Calculated properties

La2CoCrO6 (P21/c), at 600 K by r2SCAN+U → frequency at 50% cumulative lattice thermal conductivity 62 cm^-1, frequency at 90% cumulative lattice thermal conductivity 292 cm^-1
CsRb3Mg2Pb2 (Pm), temperature: 300 K by DFT-r2SCAN → frequency at 50% cumulative lattice thermal conductivity 22 cm^-1, frequency at 90% cumulative lattice thermal conductivity 115 cm^-1
ScOBr (Pmmn), at 300 K by r2SCAN+rVV10 → frequency at 50% cumulative lattice thermal conductivity 111 cm^-1, frequency at 90% cumulative lattice thermal conductivity 419 cm^-1
NiGeF6 (R-3), temperature: 600 K by r2SCAN+U → frequency at 50% cumulative lattice thermal conductivity 70 cm^-1, frequency at 90% cumulative lattice thermal conductivity 174 cm^-1
Tb3WO6(BO3) (P63), at 300 K by DFT-r2SCAN → frequency at 50% cumulative lattice thermal conductivity 47 cm^-1, frequency at 90% cumulative lattice thermal conductivity 134 cm^-1
CaSnI4 (C2/m), temperature: 300 K by r2SCAN+rVV10 → frequency at 50% cumulative lattice thermal conductivity 29 cm^-1, frequency at 90% cumulative lattice thermal conductivity 83 cm^-1
Ni4B3 (C2/c), at 300 K by DFT-r2SCAN → frequency at 50% cumulative lattice thermal conductivity 82 cm^-1, frequency at 90% cumulative lattice thermal conductivity 186 cm^-1
Ba2AgF8 (Immm), temperature: 300 K by DFT-r2SCAN → frequency at 50% cumulative lattice thermal conductivity 49 cm^-1, frequency at 90% cumulative lattice thermal conductivity 196 cm^-1